DFT results

With DFT-PBEsol, we obtain for PtIrGe (F-43m) a unit cell volume of 190.6 Å³, a number of atoms in the cell of 12 and a volume per atom of 15.88 Å³.
With OFR2, we obtain for AlCTi2 MAX phase a unit cell volume of 109.8 Å³, a number of atoms in the cell of 8 and a volume per atom of 13.72 Å³.
Calculations on tetragonal AlNaO4Si (I-4) with HSEsol yield a unit cell volume of 184.8 Å³ and a number of formula units Z of 2.
Calculations on monoclinic Pt3Si5Ti2Zr2 (C2) with PET-OMat-S (machine-learned potential) yield a unit cell volume of 392.2 Å³ and a number of formula units Z of 2.